When Sc3PtAl3Ge2 (P-62m, hexagonal) is calculated with r2SCAN, the Tc with μ* = 0.10 is 4.8 K and the Tc with μ* = 0.16 is 2.1 K.